DFT results

With r²SCAN, we obtain for trigonal YCu2ScO4 [P-3m1] a rigidity modulus of 39.8 GPa, a Young modulus of 109 GPa, a ν of 0.37, a theoretical density of 4.80 g/cm3, a bulk modulus (K) of 131 GPa and an elastic anisotropy index Aᵁ of 3.2. With r2SCAN+U, we obtain for rhombohedral Gd2MgCoO6 [R-3] a Weiss temperature of -7.9 K. Calculations on rhombohedral ordered Ga0.5Al0.5Sb [R3m] with HSEsol yield a computed bandgap of 1.04 eV. Calculations on tetragonal Rh4PtZn2Sn [P4/mmm] with r²SCAN yield an atomic volume of 14.6 Å³/atom.